Calculated properties

Q: What does r²SCAN+rVV10 give for RbEuBi [P4/nmm]?
A: The E_above_hull is 15 meV per atom, the atomization energy per atom is 2.74 eV/atom, the calculated density is 5.52 g/cm3 and the ΔH_f (incl. SOC) is -0.800 eV/atom.

Q: What does r2SCAN give for the (100) facet of Sr11P6O2 [P-4m2] (remark: may be polar)?
A: The E_surf is 0.75 J/m2.

Q: What does r²SCAN with HSE06 band edges give for a Se vacancy in CaYAuSe3 [P2_1/m] (Wyckoff 2e, fractional coordinates (0.68, 0.25, 0.47), defect formation energy minimized over allowed chemical potentials) (remark: further charges may be stable)?
A: The formation energy E_f of the defect with charge +2 for a Fermi level at the top of the valence band is 1.42 eV, the formation energy E_f of the defect with charge +1 for a Fermi level at the top of the valence band is 1.68 eV and the formation energy E_f of the defect with charge 0 for a Fermi level at the top of the valence band is 1.26 eV.

Task: estimate the r²SCAN+rVV10 with HSE06 band edges result for Mg substituting for In in CdIn4As4S [R3m] (at (0, 0, 0.4), Wyckoff 3a).
Answer: acceptor ionization energy (0/-1) 0.04 eV and trap depth E_c − E_t (0/-1) 0.44 eV

Task: estimate the r²SCAN+U result for NaCo2As3O10 [P-1].
Answer: oxygen 2p occupation number per atom 5.0 and centre of gravity of the occupied O 2p states with respect to the top of the valence band -3.50 eV

Q: What does LDA+U give for Ba2GaFe3O8 [P3] (remark: not the ground state)?
A: The magnetization M is 1.07 Bohr magnetons per atom.

Q: What does r²SCAN+SOC give for neutral interstitial B in Zr3Pt2PdZn3 [P31m] (cell size N_atoms = 27)?
A: The mean density of states in a window of roughly ±0.4 eV centred on E_F is 0.533 states/eV per atom.

Q: What does r2SCAN give for NaHF2 [Pnnm] (remark: without LO-TO splitting)?
A: The highest Γ-point phonon frequency is 1511 cm⁻¹.
In the lab, NaHF2 (R-3m) shows a highest zone-centre phonon of 1500 cm⁻¹ (A2u, HF2 asymmetric stretch, broad band, vibrational and neutron spectroscopy).

Q: What does r2SCAN give for Nb3Ru2Au [P4/mmm]?
A: The bulk modulus is 216 GPa.

Task: estimate the r2SCAN result for ZnMnGa4S8 [P-4] (at T = 600 K).
Answer: frequency below which phonons contribute 50% of κ_L 47 cm⁻¹ and frequency below which phonons contribute 90% of κ_L 79 cm⁻¹

Q: What does r2SCAN give for Cd7Se3Te4 [R3m] (keeping the Hg7Se3Te4 lattice)?
A: The min. optical phonon freq. at Γ (imag. as negative) is 17.37 cm⁻¹.

Q: What does r²SCAN+U give for Ag3FeF8 [P1]?
A: The formation energy from the elements is -1.68 eV/atom.